{"compound": "pyrite-type SiN₂", "method": "r2SCAN", "ε∞": 5.20, "frequency of the softest optical mode at the Brillouin-zone center [cm-1]": 419, "maximum zone-center phonon frequency with LO-TO splitting [cm-1]": 1020, "polar coupling factor 1/ε(∞) − 1/ε(0)": 0.0984}
{"compound": "IrSi₃P₃", "space_group": "Cm, monoclinic", "method": "r2SCAN", "ε∞": 13.34}
{"compound": "LuOI", "space_group": "Cmcm, orthorhombic", "method": "r2SCAN", "ε∞": 3.70}
{"compound": "PtNa₂Cl₆", "space_group": "P2₁/c, monoclinic", "method": "r2SCAN", "ε∞": 3.59}